HISS run on Si3Ti2 [No. 69], arsenic incorporated on the silicon sublattice (AsSi) (site 1 of 2), 1/18 substitution finished: density of states within about 0.4 eV of the Fermi level = 0.265 states/eV per atom
r²SCAN with HSE06 band edges run on ferroelectric orthorhombic HfO2, nickel in an interstitial position (Ni_i) (remark: further charges may be stable) finished: transition level above valence band (+1/0) = 3.93 eV, transition level below conduction band (+1/0) = 2.16 eV, transition level above valence band (0/-2) = 4.85 eV, transition level below conduction band (0/-2) = 1.23 eV
r2SCAN run on Bi2O19Ta6 [No. 193] finished: field gradient Vzz (Bi) = 7.89 ×10²¹ V/m², field gradient's asymmetry (Bi) = 0.00, quadrupole coupling size (Bi) = 80.5 MHz, highest NQR line (Bi) = 13.4 MHz, field gradient Vzz (Ta) = 26.2 ×10²¹ V/m², field gradient's asymmetry (Ta) = 0.34
r2SCAN run on 2H-NbTe2 finished: ratio of the second-greatest to the greatest of the three principal plasma energies = 1, share of sunlight that a flat surface absorbs = 64 %, transmittance of daylight through a film 10 nm thick = 36 %, plasmonic quality −ε1/ε2 at 633 nm = 0.00, reflectance at 633 nm = 36 %, contrast of the reflectance between polarisations at 633 nm = 4 points
r2SCAN run on ClLuO4Sb2 [No. 123] finished: gap slope with pressure = -21.3 meV/GPa, calculated gap slope with log volume = 1.65 eV, calculated least direct gap slope with log volume = 2.36 eV, hydrostatic bulk modulus = 77.7 GPa
r2SCAN run on CrTi5N6 [C2/m] finished: electrons per atom (filled shells, Cr 3d) = 4.4, band centre from the Fermi level (filled shells, Cr 3d) = -3.72 eV, electrons per atom (filled shells, Ti 3d) = 2.4, band centre from the Fermi level (filled shells, Ti 3d) = -4.07 eV, electrons per atom (filled shells, N 2p) = 4.2, band centre from the Fermi level (filled shells, N 2p) = -5.55 eV
LDA (VWN) run on BrHHfS [No. 160] finished: mean electron effective mass = 0.70 m_e
HSE06 run on AgAlGeO4 [I-4] finished: calculated least direct gap = 3.92 eV, calculated band gap with spin-orbit coupling = 3.39 eV
r2SCAN run on MgSi [Pnma] finished: states at the Fermi level per eV per atom of its element (Si 3p) = 0.26
derived from HSE06, and from the study of self-trapping (r²SCAN, with the carrier's self-interaction removed), with any spin-orbit correction run on GeSi3O8 [Immm] finished: calculated band gap, with any spin-orbit shift, less the depth of the self-trapped electron's level = 4.18 eV
HSE06 run on AgCdAlTe3 [Cm], (010) surface, ending in AgCdAlTe3 over AgCdAlTe3, from the bulk band edges finished: surface electron affinity = 3.97 eV
LDA run on GeO8SiSr4 [No. 65] finished: calculated smallest direct gap = 3.292 eV
r²SCAN with spin–orbit coupling run on CaMgSn [Pnma] (remark: The undoped crystal's own electrons and holes change the coefficient by 10 μV/K or more up to 10²⁰ per cm³ at 300 K, up to 10²⁰ at 600 K and up to 10²⁰ at 900 K, and the second set's often at heavier doping and lower temperature too. Those values, of which some even have their sign reversed, hang on the overlap, and on giving electrons and holes the same relaxation time. r2SCAN can close a real gap. HSE06 gives these bands no gap) finished: undoped carriers of each sign (300 K) = 4.9e+19 per cm³, undoped carriers of each sign (600 K) = 8.1e+19 per cm³, undoped carriers of each sign (900 K) = 1.3e+20 per cm³
r2SCAN run on BaAgAu2Sn [I-4m2] finished: electrons per atom (filled shells, Ba 5p) = 6.0, band centre from the Fermi level (filled shells, Ba 5p) = -13.72 eV, electrons per atom (filled shells, Ag 4d) = 9.9, band centre from the Fermi level (filled shells, Ag 4d) = -4.62 eV, electrons per atom (filled shells, Au 5d) = 9.7, band centre from the Fermi level (filled shells, Au 5d) = -4.56 eV
r2SCAN run on Ni2FeS4 [Imma] finished: nearest neighbours (Ni–S) = 2.15 Å, nearest neighbours (Fe–S) = 2.26 Å
r2SCAN run on Ir2Sc3Zn3 [No. 189] finished: field gradient Vzz (Sc) = 5.37 ×10²¹ V/m², field gradient's asymmetry (Sc) = 0.17, quadrupole coupling size (Sc) = 28.6 MHz, highest NQR line (Sc) = 6.11 MHz, field gradient Vzz (Zn) = 6.85 ×10²¹ V/m², field gradient's asymmetry (Zn) = 0.32